When monoclinic Sr$_{2}$Al$_{2}$SiO$_{7}$ [#4] is calculated with a fit to the RPA's screening (on r2SCAN's bands), the range-separation parameter μ is 1.39 Å⁻¹.
When tetragonal CaLa$_{2}$Te$_{4}$ [#122] is calculated with a fit to the RPA's screening (on r2SCAN's bands), the range-separation parameter μ is 1.23 Å⁻¹.
When tetragonal In$_{2}$SeS$_{2}$ [#109] is calculated with a fit to the RPA's screening (on r2SCAN's bands), the range-separation parameter μ is 1.16 Å⁻¹.